Simulation summary

(100)-oriented CsCl-type PdIn surface, outermost layer a half layer of In, subsurface Pd by r²SCAN -> surface energy per unit area 1.2 J/m2
(100)-oriented Mg2Ir2Si surface (space group P4/mbm), film thickness 12.2 Å by r2SCAN+SOC -> surface energy per unit area 1.9 J/m2
(011)-oriented Rh3PtGe4 surface (space group Pm) by r²SCAN -> surface energy per unit area 1.4 J/m2
(101)-oriented Nb5Al3 surface (space group I4/mcm), film thickness 4.5 Å by PET-OMAD-S (machine-learned potential) -> surface energy per unit area 2.1 J/m2
(101)-oriented brownmillerite-type Sr2MnGaO5 surface by r²SCAN (remark: may be polar) -> surface energy per unit area 1.3 J/m2
SrMg2Rh (space group R3m), (11-20) surface, 4.6 Å film by r2SCAN+SOC (remark: doubtful: it includes the strain energy of another functional's geometry) -> surface energy per unit area 0.6 J/m2
(101)-oriented YZn3 surface (space group Pnma), outermost layer Zn, subsurface Y by r²SCAN -> surface energy per unit area 1.3 J/m2
HoErOs4 (space group P63mc), (10-11) surface by r2SCAN+rVV10 -> surface energy per unit area 2.7 J/m2
(001)-oriented BaPd2S4 surface (space group P2_1/m), outermost layer a half layer of Ba2S2, subsurface S by r²SCAN -> surface energy per unit area 0.6 J/m2
(010)-oriented Sc5In2O2 surface (space group Imma) by r²SCAN -> surface energy per unit area 1.0 J/m2
(010)-oriented Sr3Au4Sn4 surface (space group Immm), outermost layer Sr3Au4Sn4, subsurface Sr3Au4Sn4 by r²SCAN -> surface energy per unit area 0.7 J/m2
(100)-oriented Fr2Mg2(SO4)3 surface (space group P2_13) by r²SCAN -> surface energy per unit area 0.5 J/m2